Formula & Space group & System & Functional & Remark & Result \\
\hline
tetragonal BLi3N2 & P4_2/mnm & - & r2SCAN shifted to the HSE06 gap & - & ordinary refractive index at 589 nm 2.00; refractive index for 589 nm light polarised parallel to the c-axis 1.88 \\
monoclinic F4O2Zn2 & C2/m & - & r2SCAN+rVV10 & - & compression modulus 34 GPa \\
tetragonal Ir2RuZn & P4/mmm & - & DFT-r2SCAN & - & shear modulus 145 GPa; Young's modulus 369 GPa; Poisson's ratio ν 0.28; volumetric mass density 16.5 g/cm³; bulk modulus 270 GPa; universal anisotropy index A^U 0.49 \\
rhombohedral BaF6V & R-3m & - & DFT-r2SCAN & without LO-TO splitting & ω_max(Γ) 628 cm-1 \\
triclinic AlCu2GaS2Se2 & P1 & - & DFT-HSE06 & - & largest normal-mode wavenumber at the simulation cell's Brillouin-zone center 429.4 cm-1; formation energy referenced to the I-4 phases of Cu2GaAlSe4 and Cu2GaAlS4 5.541 meV per atom \\
tetragonal O2TeU2 & I4/mmm & (101)-oriented surface, 11.1 Å thin film & DFT-r2SCAN & doubtful & work function Φ 2.45 eV \\
ordered inverse spinel Ga2MgO4 & P4_122 & antisite Mg on the Ga sublattice, 4b lattice site, (x, y, z) = (0.5, 0.24, 0), growth limit where this defect forms most easily & r2SCAN with HSE06 band edges & - & defect formation energy at the valence band maximum (q = +1) 1.39 eV; defect formation energy at the valence band maximum (q = 0) 1.41 eV; defect formation energy at the valence band maximum (q = -1) 2.85 eV \\
trigonal AgCrIrO6 & P-31c & - & DFT-r2SCAN & - & average Bader charge of Ag 1.09 e; average Bader charge of Cr 2.07 e; average Bader charge of Ir 2.21 e; average Bader charge of O -0.90 e \\
orthorhombic MoZr & Imma & - & DFT-r2SCAN & - & volume-normalized absorption cross section of a small nanosphere in water (400–700 nm) 10 μm²/μm³; volume-normalized absorption cross section of a small nanosphere in water (700–1350 nm) 4.9 μm²/μm³ \\
rhombohedral Al2C3V5 & R-3m & - & DFT-r2SCAN & - & compression modulus 200 GPa \\
Ce2ThS5 & Pnma & - & DFT-r2SCAN & - & electron effective mass m* 1.60 m_0 \\
tetragonal Co3MgTi2 & P4/mmm & - & DFT-r2SCAN & - & unscreened plasma frequency 4.23 eV; root-mean-square Fermi velocity 4.73 ×10⁵ m/s; λ × ρ_0 13.9 ×10⁻¹⁶ Ω m²; min. plasma freq. 4.21 eV; maximum plasma frequency 4.25 eV; ρ_0λ along the best axis 13.4 ×10⁻¹⁶ Ω m² \\
YCmCl6 & C2 & - & r2SCAN+rVV10 & - & V/N 30.9 Å³ per atom \\
tetragonal Li2OPY & P4/mmm & - & DFT-r2SCAN & - & ΔH_f -1.94 eV atom⁻¹ \\
monoclinic RhTe4Ti2 & C2/m & - & DFT-r2SCAN & - & average volume of rhodium atoms by Bader partitioning 17.8 Å^3; average volume of titanium atoms by Bader partitioning 11.5 Å^3; average volume of tellurium atoms by Bader partitioning 31.2 Å^3 \\
orthorhombic As3OSr6 & Cmc2_1 & - & r2SCAN+rVV10 & - & V/N 32.6 Å³ per atom \\
monoclinic Hf4Sc4Zr & C2/m & - & DFT-r2SCAN & - & bare intraband plasma frequency ħω_p 2.53 eV; lowest principal unscreened plasma frequency 1.64 eV; lowest-energy plasmon 15.07 eV; opaque-surface solar absorptance α_sol 42 %; visible transmittance T_vis at a film thickness of 10 nm 21 %; spectral width of the hyperbolic regime 0.00 eV \\
monoclinic C8H20Cl4N2Pb & P2_1/c & H vacancy, at (0.48, 0.71, 0.28) on a 4e lattice site & r2SCAN+rVV10 with HSE06 band edges & further charges may be stable; By its imaginary polar vibration the perfect crystal would distort at 0 K, and these numbers are for the undistorted form & E_ZPL (electron capture, initial charge +1) 3.21 eV; classical CC-diagram barrier to nonradiative electron trapping by a defect of charge +1 0.00 eV \\
orthorhombic AlMo5NbPt & Pmm2 & - & DFT-PBEsol & - & lowest q = 0 optical phonon frequency ν_opt (minus sign if imaginary) 120.5 cm-1; dimensionless electron–phonon coupling λ_el-ph 0.647; average distance an electron travels between collisions at 300 K 2.317 nm \\
trigonal BaGaGeH & P3m1 & - & DFT-r2SCAN & - & specific heat at constant volume at 298 K 0.275 J/g·K \\
tetragonal Co4Fe5 & I4/mmm & (110)-oriented surface & DFT-r2SCAN & - & work function Φ 4.93 eV \\
monoclinic CoHf2In & C2/m & - & DFT-r2SCAN & - & stiffness matrix element C44 49.4 GPa; stiffness matrix element C55 63.3 GPa; stiffness matrix element C66 52.9 GPa; stiffness matrix element C15 24.7 GPa; stiffness matrix element C25 -8.5 GPa; stiffness matrix element C35 0.5 GPa \\
tetragonal CaIn5Rh & P4/mmm & - & DFT-r2SCAN & - & stiffness matrix element C11 120 GPa; stiffness matrix element C12 32.7 GPa; stiffness matrix element C13 43.0 GPa; stiffness matrix element C33 102 GPa; stiffness matrix element C44 36.3 GPa; stiffness matrix element C66 29.9 GPa \\
Sc2Ga3Al3 & Pmmm & - & DFT-r2SCAN & - & imaginary part of the interband dielectric function at 3 eV 17; imaginary part of the interband dielectric function at 5 eV 12 \\
BaMg4Ga2Si & P4/mmm & - & DFT-r2SCAN & - & lowest q = 0 optical phonon frequency ν_opt (minus sign if imaginary) 92.18 cm-1 \\
Ge47Si13Sb9Te31 glass (at.%) & - & - & r2SCAN+rVV10 & a learned potential made the glass & specific mass 5.14 g/cm³ \\
LiZnAsO4 & R3 & - & DFT-HSE06 & - & computed minimum direct energy gap 5.19 eV; computed electronic band gap E_g with SOC included 5.18 eV \\
monoclinic BeCd3Te4 & Cm & - & DFT-PBEsol & - & G_Hill 16.73 GPa; modulus of elasticity (Hill average) 44.52 GPa; largest normal-mode wavenumber at the simulation cell's Brillouin-zone center 411.2 cm-1; formation energy referenced to the P63mc phases of CdTe and BeTe 48.92 meV per atom; Poisson's ratio from the Hill-averaged bulk and shear moduli 0.331; longitudinal sound velocity v_l (polycrystalline) 3.388 km s⁻¹ \\
hexagonal FeMg14Zn & P-6m2 & - & DFT-r2SCAN & - & electron occupation of the 3d subshell per iron atom 6.8; band center ε_3d − E_F of occupied Fe states -2.93 eV; electron occupation of the 3d subshell per zinc atom 10; band center ε_3d − E_F of occupied Zn states -7.41 eV \\
monoclinic Nb3Ni2Si4Ta & Cm & - & MACE-MPA-0 (machine-learned potential) & - & ΔH_f -0.69 eV atom⁻¹ \\
rhombohedral Ag2AuF & R3m & - & DFT-r2SCAN & - & shortest Ag–F bond length 2.45 angstrom; shortest Ag–Au bond length 2.86 angstrom \\
Ta in Ag at 600 K & - & - & DFT-r2SCAN & - & ΔG_seg at grain boundaries -0.129 eV; E_seg at the most stable site -0.176 eV; volume misfit of the solute atom 0.152 Å^3 \\